Cs2InGaSe4 in C2
functional: PBEsol
volume of the unit cell: 558.6 Å³
number of atoms in the cell: 16

TaCu in P4/nmm
functional: PBEsol
volume of the conventional unit cell: 58.43 Å³
number of formula units Z: 2

TaWSSe3 in P3m1
functional: HSE06+D3(BJ)
cell volume V: 115.0 Å³
number of formula units Z: 1

Ca₂LuN₂ in P6₃/mmc, #194
functional: r2SCAN
unit-cell volume: 192.3 Å³
number of formula units Z: 2

aluminum(III) oxide (Al₂O₃) in C2/m, #12
functional: rigid-ion Morse (force field)
conventional cell volume: 258.5 Å³
number of formula units Z: 6

Na₂Ta₂Se₃S in P3m1, #156
functional: LDA
unit-cell volume: 148.7 Å³
number of formula units Z: 1

NaMoTl₂F₆ in Fm3̄m, #225
functional: PBEsol
cell volume V (40 atoms): 632.5 Å³

CuBe₃AlO₅ in R3m, #160
functional: r2SCAN
volume of the unit cell (hexagonal axes, 30 atoms): 240.3 Å³
volume per atom: 8.010 Å³

ordered BaTe₀.₂₅Se₀.₇₅ in R3̄m, #166
functional: r2SCAN+D4
volume of the conventional unit cell (hexagonal axes): 913.7 Å³
number of atoms in the cell: 24

Y₃Mg₉Pd₂ in Immm, #71
functional: r2SCAN
unit cell volume: 642.6 Å³
number of atoms in the cell: 28
volume per atom: 22.95 Å³

Cs2As4O7 in C2
functional: r2SCAN
volume of the unit cell (26 atoms): 570.7 Å³
volume per atom: 21.95 Å³

Sn₂SbVO₆ in Pmm2, #25
functional: SevenNet-0 (machine-learned potential)
remark: doubtful: it relaxed to a cell whose proportions differ from the given one's by over 8%
unit cell volume: 166.2 Å³
number of formula units Z: 1